First-principles data

[PET-OMat-S (machine-learned potential)] ZnFeSb₂ [P3̄m1]: unit-cell volume (Z = 1) = 78.36 Å³, volume per atom = 19.59 Å³
[Vashishta (force field)] 19H-carborundum: cell volume V (38 atoms) = 391.5 Å³, volume per atom = 10.30 Å³
[hybrid DFT (HSE06)] TaCu₃Te₂Se₂ [Cmm2]: unit cell volume (Z = 2) = 409.1 Å³
[HSE06+D3] C₁₀H₆O₂ [P1̄]: unit-cell volume (Z = 2) = 365.4 Å³
[DFT (LDA)] germanium disulphide [Pa3̄]: unit cell volume = 206.8 Å³, number of formula units Z = 4
[DFT (r2SCAN)] Zr6ZnSb2 [P-62m]: cell volume V = 197.6 Å³, number of atoms in the cell = 9, volume per atom = 21.96 Å³
[PET-OMat-S (machine-learned potential)] GaCa₂CuSe₄ [I4̄2m]: unit cell volume (Z = 2) = 459.6 Å³
[r2SCAN+rVV10] WIr₂O₇ [P2₁/c]: cell volume (Z = 8) = 888.0 Å³, volume per atom = 11.10 Å³
[DFT (PBEsol)] AlBaSi [P6̄m2]: cell volume V (3 atoms) = 80.72 Å³, volume per atom = 26.91 Å³
[HSE06+D3(BJ)] Pt₂TaSe₅Te [Cm]: cell volume = 375.3 Å³, number of formula units Z = 2
[hybrid DFT (HSE06)] NbPb2 [Fddd]: cell volume = 1148 Å³, number of formula units Z = 16
[DFT (r2SCAN)] MgRb₂Cl₄ [Pnma]: volume of the unit cell = 1060 Å³, number of formula units Z = 4, volume per atom = 37.84 Å³
[DFT (PBE)] Zn₂SSe [R3m]: volume of the unit cell (hexagonal axes) = 261.9 Å³, number of formula units Z = 3, volume per atom = 21.82 Å³
[WC] chalcopyrite MgSiP2 [I-42d]: unit cell volume (Z = 4) = 335.5 Å³
[r2SCAN+D3(BJ)] CdCl2-type cadmium dibromide: unit cell volume (hexagonal axes, 9 atoms) = 260.3 Å³, volume per atom = 28.92 Å³
[MACE-MPA-0 (machine-learned potential)] ZrSiC₂ [P6₃mc]: volume of the conventional unit cell = 108.1 Å³, number of atoms in the cell = 8
[MACE-MPA-0 (machine-learned potential)] Ba2CaUO6 [Fm-3m]: unit cell volume (Z = 4) = 677.7 Å³
[DFT (r2SCAN)] K7Mg6CdH8F13 [P-4m2]: unit cell volume = 451.9 Å³, number of formula units Z = 1
[r2SCAN+rVV10] indium triiodide [Pmmn]: cell volume V = 345.7 Å³, number of formula units Z = 2
[DFT (r2SCAN)] Ga2PAs [Pmn21]: conventional cell volume = 171.6 Å³, number of atoms in the cell = 8, volume per atom = 21.45 Å³
[hybrid DFT (HSE06)] M-yttrium orthotantalate [C2/c]: cell volume V = 293.2 Å³, number of formula units Z = 4
[hybrid DFT (HSE06)] Be₂MgN₂ [P3̄m1]: volume of the conventional unit cell = 37.60 Å³, number of atoms in the cell = 5
[DFT (PBEsol)] AlGaIn₂Se₆ [P6̄m2]: volume of the unit cell (10 atoms) = 243.4 Å³
[r2SCAN+rVV10] ThSiTe [I4/mmm]: unit cell volume = 318.7 Å³, number of formula units Z = 4
[hybrid DFT (HSE06)] TiNb5Al2 [P-4m2]: volume of the unit cell (Z = 1) = 136.6 Å³
[PW91] GaAlSb2 [P3m1]: unit cell volume = 121.4 Å³, number of atoms in the cell = 4
[r2SCAN+U] Ni₄RaO₈ [R3̄m]: unit-cell volume (hexagonal axes) = 548.3 Å³, number of formula units Z = 3
[DFT (PBE)] SnBaAg₂Se₄ [I222]: unit-cell volume = 470.9 Å³, number of atoms in the cell = 16, volume per atom = 29.43 Å³
[DFT (r2SCAN)] PdRh₃Sr₂Ge₄ [P4̄m2]: conventional cell volume = 189.9 Å³, number of formula units Z = 1, volume per atom = 18.99 Å³
[PET-OMAD-S+D3(BJ) (machine-learned potential)] 3R-MoSSe [R3m]: cell volume V (hexagonal axes) = 155.6 Å³, number of formula units Z = 3
[PET-MAD-S 1.6 (machine-learned potential)] Cd₄Zn₂Te₅Se [Cm]: volume of the unit cell = 762.4 Å³, number of atoms in the cell = 24
[DFT (PBEsol)] Co₅NiMoTi [Pmm2]: cell volume (Z = 1) = 89.91 Å³